Computed values

## Cu1 O4 Tc1 (213) surface in I-4
r²SCAN+U results
surface energy γ: 0.2 J/m^2

## Y4GeBiSe2 in Imma, -3% biaxial strain in the (001) plane, other dimensions held
PBEsol results
DOS within ~0.4 eV of EF: 0.286 states/eV per atom
E(ε) − E(0): 31.15 meV atom⁻¹
mean in-plane stress σ∥ (positive = tensile): -7.064 GPa

## Li1 O3 Ta1 in Pnma, substitutional chlorine on the oxygen site (Cl_O), 8d site (0.2, 0.6, 0.71)
r²SCAN with HSE06 band edges results
remark: further charges may be stable
number of unpaired spins in charge state +1: 0.00
number of unpaired spins in charge state 0: 1

## Ga1 In1 N8 Sc6 in R3m
PET-OMat-S+D3(BJ) (machine-learned potential) results
lowest optical phonon frequency at Γ (imaginary shown as negative): 65.53 cm^-1
average κL at 300 K: 9.433 W m⁻¹ K⁻¹
lattice thermal conductivity perpendicular to the c axis at 300 K: 11.21 W m⁻¹ K⁻¹
c-axis κ_lat at 300 K: 5.877 W m⁻¹ K⁻¹
κl,avg (300 K, no isotope scattering): 9.452 W m⁻¹ K⁻¹

## Pt6 Rh1 Ti2 in C2/m
r2SCAN results
interband contribution to ε2 at 3 eV: 26
interband contribution to ε2 at 5 eV: 6.9

## Au1 Mg1 Y1 in P-62m
r2SCAN results
remark: metallic, and in good metals electrons carry most of the heat
Pugh's ratio B/G: 3.04
vl: 3.81 km/s
shear sound velocity: 1.82 km/s
mean sound velocity vm: 2.05 km/s
Debye temperature (ΘD): 216 K
minimum lattice thermal conductivity κ_min: 0.52 W m⁻¹ K⁻¹

## Ag2CdIn2 in C2/m
r2SCAN results
plasma energy: 6.29 eV
root-mean-square Fermi velocity: 11.9 ×10⁵ m/s
interconnect figure of merit ρλ: 15.0 ×10⁻¹⁶ Ω m²
min. plasma freq.: 6.11 eV
max. plasma freq.: 6.39 eV
resistivity scaling figure of merit ρλ for the best axis: 14.7 ×10⁻¹⁶ Ω m²

## SrZr0.5Hf0.5O3 in Pnma, substitutionally disordered alloy
HSE06 results
calculated band gap including spin-orbit coupling: 5.62 eV
calculated Eg (direct): 5.65 eV